Simulation summary

Formula & Symmetry & Theory & Result \\
\hline
BaSiTe$_{3}$ & P$\bar{1}$ & r2SCAN+rVV10 & shear modulus 10.9 GPa; Young's modulus 27.4 GPa; Poisson ratio 0.26; density 5.11 g/cm³; hydrostatic bulk modulus 17.4 GPa; universal anisotropy index 1.8 \\
RuPO$_{4}$ & Cmcm & r2SCAN meta-GGA & shear modulus 62.6 GPa; Young's modulus 163 GPa; Poisson ratio 0.30; density 4.97 g/cm³; hydrostatic bulk modulus 124 GPa; universal anisotropy index 0.67 \\
Ag$_{8}$MnGa$_{7}$O$_{16}$ & C2/m & r2SCAN meta-GGA & shear modulus 46 GPa; Young's modulus 125 GPa \\
MnC6H2O4N2·2H2O & P-1 & r2SCAN meta-GGA & shear modulus 11 GPa; Young's modulus 27 GPa \\
ThHg$_{3}$ & P6$_{3}$/mmc & r2SCAN meta-GGA & shear modulus 21 GPa; Young's modulus 58 GPa \\
La2Co2GaC & Immm & r2SCAN meta-GGA & shear modulus 30.3 GPa; Young's modulus 81.7 GPa; Poisson ratio 0.35; density 6.99 g/cm³; hydrostatic bulk modulus 85.2 GPa; universal anisotropy index 3.1 \\
La$_{3}$Mn$_{2}$N$_{6}$ & I4/mmm & DFT (PBEsol) & shear modulus 78 GPa; Young's modulus 202 GPa \\
LaNb$_{6}$Sn$_{5}$ & R$\bar{3}$m & r2SCAN meta-GGA & shear modulus 69.9 GPa; Young's modulus 178 GPa; Poisson ratio 0.27; density 8.33 g/cm³; hydrostatic bulk modulus 130 GPa \\
AgGaAl$_{2}$ & R$\bar{3}$m & r2SCAN meta-GGA & shear modulus 32.1 GPa; Young's modulus 85.8 GPa; Poisson ratio 0.34; density 5.80 g/cm³; hydrostatic bulk modulus 84.2 GPa; universal anisotropy index 1.8 \\
YIn$_{2}$ & Cmmm & r2SCAN meta-GGA & shear modulus 39.1 GPa; Young's modulus 96.4 GPa; Poisson ratio 0.23; density 6.95 g/cm³; hydrostatic bulk modulus 60.1 GPa; universal anisotropy index 0.17 \\
CsMgAlF$_{6}$ & Imma & r2SCAN+rVV10 & shear modulus 45 GPa; Young's modulus 110 GPa \\
Ag$_{2}$Te$_{4}$O$_{11}$ & P$\bar{1}$ & r2SCAN meta-GGA & shear modulus 40.3 GPa; Young's modulus 106 GPa; Poisson ratio 0.31; density 6.66 g/cm³; hydrostatic bulk modulus 89.0 GPa; universal anisotropy index 4.3 \\